Calculated properties

Calculations on hexagonal AlZnLa₃S₇ [No. 173] (at 600 K) with r2SCAN yield a third- to second-order force ratio F$_3$/F$_2$ in percent at classical thermal displacements of 25, a percentage contribution of four-phonon processes to the scattering of heat-carrying phonons of 14 and a Wigner coherence term as a percentage of total κ$_L$ of 27.